Crystal & Symmetry & Functional & Remark & Result \\
\hline
rhombohedral Co$_{3}$AlO$_{6}$ & No. 146 & r2SCAN meta-GGA & - & conventional cell volume (hexagonal axes) 253.8 Å³; number of atoms in the cell 30 \\
Nb2Ta2SSe7 & P3m1 & r2SCAN+D3(BJ) & - & conventional cell volume 259.6 Å³; number of formula units Z 1; volume per atom 21.63 Å³ \\
rhombohedral NiGaSb & No. 166 & PET-OMat-S (machine-learned potential) & - & conventional cell volume (hexagonal axes, 18 atoms) 331.7 Å³; volume per atom 18.43 Å³ \\
tetragonal MoAu$_{8}$ & No. 139 & SevenNet-0 (machine-learned potential) & - & conventional cell volume (18 atoms) 315.9 Å³; volume per atom 17.55 Å³ \\
Ti2TaGe6 & C222 & r2SCAN meta-GGA & - & conventional cell volume 284.8 Å³; number of formula units Z 2; volume per atom 15.82 Å³ \\
tetragonal HfZrInAl & No. 99 & HSE06 hybrid DFT & - & conventional cell volume 81.11 Å³; number of formula units Z 1 \\
tetragonal TlAu$_{2}$PO$_{4}$ & No. 121 & r2SCAN meta-GGA & - & conventional cell volume 239.9 Å³; number of atoms in the cell 16 \\
B3 MgO & - & rVV10 & - & conventional cell volume (8 atoms) 97.59 Å³ \\
tetragonal AlAsO$_{4}$ & No. 82 & MACE-MPA-0 (machine-learned potential) & - & conventional cell volume (12 atoms) 211.2 Å³ \\
Cu2ZnSiSe2Te2 & Fmm2 & PET-OMAD-S (machine-learned potential) & - & conventional cell volume (Z = 4) 748.0 Å³; volume per atom 23.37 Å³ \\
tetragonal CaAu$_{2}$Si$_{2}$ & No. 139 & SCAN & - & conventional cell volume 183.8 Å³; number of formula units Z 2 \\
monoclinic Fr$_{8}$Hg$_{2}$AsP$_{3}$ & No. 6 & PET-MAD-S 1.6 (machine-learned potential) & - & conventional cell volume 642.4 Å³; number of formula units Z 1 \\
trigonal HgAlSI & No. 156 & SevenNet-0 (machine-learned potential) & doubtful: it relaxed to a cell whose proportions differ from the given one's by over 8% & conventional cell volume 157.2 Å³; number of formula units Z 1; volume per atom 39.31 Å³ \\
tetragonal La$_{4}$Ag$_{3}$Au & No. 123 & DFT (PBEsol) & - & conventional cell volume 209.9 Å³; number of atoms in the cell 8 \\
Li1 O4 V1 Zn1 & Cmcm & r2SCAN meta-GGA & - & conventional cell volume (28 atoms) 313.9 Å³ \\
orthorhombic Cs$_{2}$ZnSn & No. 51 & r2SCAN meta-GGA & - & conventional cell volume 433.6 Å³; number of atoms in the cell 8 \\